DFT results

With DFT-r2SCAN, we obtain for Li6HO(PO4) in F-43m an electron DOS mass m_de of 5.1 mₑ, a N_c at 300 K of 2.9e+20 cm⁻³, a CB1–CB2 separation of 0.67 eV, a m_h* of 10 mₑ, a hole density-of-states effective mass of 13 mₑ and a valence-band effective DOS at 300 K of 1.2e+21 cm⁻³.

With DFT-r2SCAN, we obtain for La2Ti3O9 in C2/m an electron DOS mass m_de of 1.9 mₑ, a N_c at 300 K of 6.4e+19 cm⁻³, a CB1–CB2 separation of 0.05 eV, a m_h* of 2.1 mₑ, a hole density-of-states effective mass of 8.0 mₑ and a valence-band effective DOS at 300 K of 5.7e+20 cm⁻³.

Calculations on monoclinic Ba₂HgO₂Br₂ in C2/m with r²SCAN+rVV10 yield an electron DOS mass m_de of 0.55 mₑ, a N_c at 300 K of 1e+19 cm⁻³, a CB1–CB2 separation of 1.14 eV, a m_h* of 5.1 mₑ, a hole density-of-states effective mass of 13 mₑ and a valence-band effective DOS at 300 K of 1.1e+21 cm⁻³.

Calculations on orthorhombic CsSrTiF₆ in Imma with r²SCAN+U yield an electron DOS mass m_de of 11 mₑ, a N_c at 300 K of 9e+20 cm⁻³, an energy of the next same-spin conduction band above the lowest conduction band of 0.12 eV, an exchange splitting between the conduction band minima of the two spin channels of 0.61 eV, a m_h* of 39 mₑ and a hole density-of-states effective mass of 14 mₑ.

Calculations on monoclinic Na₃U₂TaN₆ in C2/m with DFT-r2SCAN yield an electron DOS mass m_de of 2.2 mₑ, a N_c at 300 K of 8.1e+19 cm⁻³, an energy of the next same-spin conduction band above the lowest conduction band of 0.39 eV, a m_h* of 22 mₑ, a hole density-of-states effective mass of 25 mₑ and a valence-band effective DOS at 300 K of 3.1e+21 cm⁻³.

Calculations on orthorhombic Cs₂La₂Ti₃O₁₀ in Fmm2 with DFT-r2SCAN yield an electron DOS mass m_de of 1.2 mₑ, a N_c at 300 K of 3.4e+19 cm⁻³, a CB1–CB2 separation of 0.27 eV, a m_h* of 2.9 mₑ, a hole density-of-states effective mass of 6.0 mₑ and a valence-band effective DOS at 300 K of 3.7e+20 cm⁻³.

Calculations on orthorhombic RbV₂SbO₈ in Pnma with DFT-r2SCAN yield an electron DOS mass m_de of 8.7 mₑ, a N_c at 300 K of 6.5e+20 cm⁻³, a CB1–CB2 separation of 0.00 eV, a m_h* of 5.7 mₑ, a hole density-of-states effective mass of 9.9 mₑ and a valence-band effective DOS at 300 K of 7.8e+20 cm⁻³.

With DFT-r2SCAN, we obtain for CsIF8 in P4/nmm an electron DOS mass m_de of 1.3 mₑ, a N_c at 300 K of 3.7e+19 cm⁻³, a CB1–CB2 separation of 0.41 eV, a hole density-of-states effective mass of 40 mₑ, a valence-band effective DOS at 300 K of 6.4e+21 cm⁻³ and an energy separation ΔE to the next valence band of 0.00 eV.

Calculations on tetragonal Ra₂SnO₄ in I4/mmm with DFT-r2SCAN yield an electron DOS mass m_de of 0.32 mₑ, a N_c at 300 K of 4.5e+18 cm⁻³, a CB1–CB2 separation of 1.48 eV, a m_h* of 1.7 mₑ, a hole density-of-states effective mass of 4.2 mₑ and a valence-band effective DOS at 300 K of 2.1e+20 cm⁻³.

With r²SCAN+rVV10, we obtain for triclinic C₁₈H₁₂Lu₂O₁₄ in P-1 an electron DOS mass m_de of 3.0 mₑ, a N_c at 300 K of 1.3e+20 cm⁻³, a CB1–CB2 separation of 0.20 eV, a m_h* of 33 mₑ, a hole density-of-states effective mass of 17 mₑ and a valence-band effective DOS at 300 K of 1.7e+21 cm⁻³.

Calculations on rhombohedral KTmSe₂ in R-3m with r²SCAN+rVV10 yield an electron DOS mass m_de of 1.3 mₑ, a N_c at 300 K of 3.9e+19 cm⁻³, a CB1–CB2 separation of 2.39 eV, a m_h* of 0.67 mₑ, a hole density-of-states effective mass of 1.3 mₑ and a valence-band effective DOS at 300 K of 3.9e+19 cm⁻³.

With r²SCAN+U, we obtain for monoclinic Ca₂LuWO₆ in C2/m an electron DOS mass m_de of 2.4 mₑ, a N_c at 300 K of 9.6e+19 cm⁻³, an energy of the next same-spin conduction band above the lowest conduction band of 0.11 eV, a m_h* of 5.3 mₑ, a hole density-of-states effective mass of 8.2 mₑ and a valence-band effective DOS at 300 K of 5.9e+20 cm⁻³.

With DFT-r2SCAN, we obtain for triclinic Ag₅F₇ in P-1 an electron DOS mass m_de of 4.5 mₑ, a N_c at 300 K of 2.4e+20 cm⁻³, an energy of the next same-spin conduction band above the lowest conduction band of 0.16 eV, a m_h* of 4.9 mₑ, a hole density-of-states effective mass of 11 mₑ and a valence-band effective DOS at 300 K of 8.9e+20 cm⁻³.

With r²SCAN+U, we obtain for monoclinic RbUCl₄ in C2/c an electron DOS mass m_de of 3.0 mₑ, a N_c at 300 K of 1.3e+20 cm⁻³, an energy of the next same-spin conduction band above the lowest conduction band of 1.28 eV, an exchange splitting between the conduction band minima of the two spin channels of 1.07 eV, a m_h* of 0.53 mₑ and a hole density-of-states effective mass of 2.1 mₑ.

Calculations on rhombohedral Ca₃NiMnO₆ in R-3c with r²SCAN+U yield an electron DOS mass m_de of 5.6 mₑ, a N_c at 300 K of 3.3e+20 cm⁻³, an energy of the next same-spin conduction band above the lowest conduction band of 0.00 eV, an exchange splitting between the conduction band minima of the two spin channels of 0.31 eV, a m_h* of 4.3 mₑ and a hole density-of-states effective mass of 6.8 mₑ.

Calculations on Ge4Se3S in Pmn21 with DFT-r2SCAN yield an electron DOS mass m_de of 1.4 mₑ, a N_c at 300 K of 4.2e+19 cm⁻³, a CB1–CB2 separation of 0.00 eV, a m_h* of 0.40 mₑ, a hole density-of-states effective mass of 1.1 mₑ and a valence-band effective DOS at 300 K of 2.7e+19 cm⁻³.

With DFT-r2SCAN, we obtain for monoclinic Cs₄IrO₄ in C2/m an electron DOS mass m_de of 6.5 mₑ, a N_c at 300 K of 4.2e+20 cm⁻³, an energy of the next same-spin conduction band above the lowest conduction band of 0.00 eV, a hole density-of-states effective mass of 17 mₑ, a valence-band effective DOS at 300 K of 1.8e+21 cm⁻³ and an energy offset ΔE to the next same-spin valence band of 0.53 eV.

With DFT-r2SCAN, we obtain for triclinic AgTeO₄ in P-1 an electron DOS mass m_de of 6.3 mₑ, a N_c at 300 K of 3.9e+20 cm⁻³, an energy of the next same-spin conduction band above the lowest conduction band of 1.27 eV, a m_h* of 2.1 mₑ, a hole density-of-states effective mass of 3.7 mₑ and a valence-band effective DOS at 300 K of 1.8e+20 cm⁻³.

With r²SCAN+rVV10, we obtain for orthorhombic ordered Ga₁.₅Al₀.₅Br₃ in Cmc2₁ an electron DOS mass m_de of 0.97 mₑ, a N_c at 300 K of 2.4e+19 cm⁻³, a CB1–CB2 separation of 0.09 eV, a m_h* of 3.5 mₑ, a hole density-of-states effective mass of 6.9 mₑ and a valence-band effective DOS at 300 K of 4.6e+20 cm⁻³.

With DFT-r2SCAN, we obtain for triclinic Cs₃Ga₃V₄O₁₆ in P-1 an electron DOS mass m_de of 9.5 mₑ, a N_c at 300 K of 7.3e+20 cm⁻³, a CB1–CB2 separation of 0.00 eV, a m_h* of 17 mₑ, a hole density-of-states effective mass of 14 mₑ and a valence-band effective DOS at 300 K of 1.3e+21 cm⁻³.

With DFT-r2SCAN, we obtain for TlCuCl2F in I4/mcm an electron DOS mass m_de of 8.5 mₑ, a N_c at 300 K of 6.2e+20 cm⁻³, an energy of the next same-spin conduction band above the lowest conduction band of 0.00 eV, a m_h* of 0.58 mₑ, a hole density-of-states effective mass of 0.56 mₑ and a valence-band effective DOS at 300 K of 1.1e+19 cm⁻³.

With DFT-r2SCAN, we obtain for Pb3ZrTi2O9 in Cm an electron DOS mass m_de of 3.4 mₑ, a N_c at 300 K of 1.5e+20 cm⁻³, a CB1–CB2 separation of 0.51 eV, a m_h* of 0.60 mₑ, a hole density-of-states effective mass of 1.0 mₑ and a valence-band effective DOS at 300 K of 2.7e+19 cm⁻³.

With r²SCAN+rVV10, we obtain for triclinic C₁₈H₁₂CrN₃O₂ in P-1 an electron DOS mass m_de of 5.6 mₑ, a N_c at 300 K of 3.3e+20 cm⁻³, an energy of the next same-spin conduction band above the lowest conduction band of 0.02 eV, an exchange splitting between the conduction band minima of the two spin channels of 0.04 eV, a m_h* of 2.9 mₑ and a hole density-of-states effective mass of 3.7 mₑ.

With r²SCAN+U, we obtain for MnFe2(PO4)3 in C2/c an electron DOS mass m_de of 7.8 mₑ, a N_c at 300 K of 5.4e+20 cm⁻³, an energy of the next same-spin conduction band above the lowest conduction band of 0.01 eV, an exchange splitting between the conduction band minima of the two spin channels of 1.71 eV, a m_h* of 4.6 mₑ and a hole density-of-states effective mass of 2.6 mₑ.